compound, symmetry, system, functional, remark, energy of the N2 dissociation transition state with the r2SCAN functional [eV]
thorium monosilicide (ThSi), "Cmcm, orthorhombic", (010) slab, r²SCAN, "on (010), next to Th, at a higher saddle than the lowest, with the bond at 1.33 Å", -0.92